DFT results

[DFT (r2SCAN)] BaRh5As3 (Cmcm): shear modulus = 58 GPa, Young's modulus = 155 GPa
[DFT (r2SCAN)] Sc3Co8Ni12P6 (Fm-3m): shear modulus = 83 GPa, Young's modulus = 219 GPa